AlCu2Ca (space group R-3m) by HSE06 hybrid DFT (remark: without LO-TO splitting) => ω_max(Γ) 319 1/cm
Sn2CoO5 (space group Cmcm) by r²SCAN+U (remark: without LO-TO splitting) => ω_max(Γ) 743 1/cm